Calculated properties

Compound & Symmetry & Method & Result & measured \\
\hline
LaSnSe & P4/nmm & r²SCAN+rVV10 & E above hull 18 meV atom⁻¹; energy of cohesion 5.03 eV per atom; density of states at the Fermi level 0.51 per eV per atom; unenhanced Sommerfeld coefficient γ 3.63 mJ/(mol K²); theoretical density 6.60 g/cc; formation energy with SOC -1.566 eV per atom & - \\
FePt$_3$Ga & C2/c, No. 15 & r2SCAN & E above hull 38 meV atom⁻¹; energy of cohesion 5.35 eV per atom; density of states at the Fermi level 0.41 per eV per atom; unenhanced Sommerfeld coefficient γ 4.85 mJ/(mol K²); theoretical density 16.17 g/cc; formation energy with SOC -0.415 eV per atom & - \\
LaCuGa & P6$_3$/mmc, No. 194 & r2SCAN & E above hull 34 meV atom⁻¹; energy of cohesion 4.03 eV per atom; density of states at the Fermi level 0.75 per eV per atom; unenhanced Sommerfeld coefficient γ 5.31 mJ/(mol K²); theoretical density 6.72 g/cc & - \\
LaGa$_2$Al$_4$ & Cmmm, No. 65 & r2SCAN & E above hull 75 meV atom⁻¹; energy of cohesion 3.74 eV per atom; density of states at the Fermi level 0.49 per eV per atom; unenhanced Sommerfeld coefficient γ 8.12 mJ/(mol K²); theoretical density 4.78 g/cc & - \\
AuCu3-type UIr$_3$ & - & r2SCAN & E above hull 0.0 meV atom⁻¹; energy of cohesion 7.38 eV per atom; density of states at the Fermi level 0.97 per eV per atom; unenhanced Sommerfeld coefficient γ 9.12 mJ/(mol K²); theoretical density 20.68 g/cc; formation energy with SOC -0.732 eV per atom & Sommerfeld coefficient 19.52 mJ/(mol K²) (AuCu3 type, polycrystal, low-temperature specific heat) \\
La4Ir3Pd & Pmm2 & r2SCAN & E above hull 31 meV atom⁻¹; energy of cohesion 5.94 eV per atom; density of states at the Fermi level 0.37 per eV per atom; unenhanced Sommerfeld coefficient γ 6.96 mJ/(mol K²); theoretical density 10.6 g/cc; formation energy with SOC -0.763 eV per atom & - \\
CaAgSi & Imm2, No. 44 & r2SCAN & E above hull 1 meV atom⁻¹; energy of cohesion 3.65 eV per atom; density of states at the Fermi level 0.26 per eV per atom; unenhanced Sommerfeld coefficient γ 1.83 mJ/(mol K²); theoretical density 4.75 g/cc & - \\
Y$_{11}$Au$_4$Al$_9$ & Cmmm, No. 65 & r2SCAN & E above hull 54 meV atom⁻¹; energy of cohesion 4.42 eV per atom; density of states at the Fermi level 0.53 per eV per atom; unenhanced Sommerfeld coefficient γ 30.0 mJ/(mol K²); theoretical density 6.01 g/cc; formation energy with SOC -0.630 eV per atom & - \\